Computed values

Compound  Space group  Functional  Remark  Result
Al3CoW2  R-3m  EAM (force field)  doubtful: it relaxed to a cell whose proportions differ from the given one's by over 8%  unit cell volume (hexagonal axes) 275.2 Å³; number of formula units Z 3
IrMgO4  P2_1/c  DFT (r2SCAN)  -  unit cell volume 129.8 Å³; number of formula units Z 2
Hg4SSe2Te  I-42m  PET-OMAD-S (machine-learned potential)  -  unit cell volume 936.8 Å³; number of atoms in the cell 32
CdMg4S5  R3m  hybrid DFT (HSE06)  -  unit cell volume (hexagonal axes) 697.8 Å³; number of atoms in the cell 30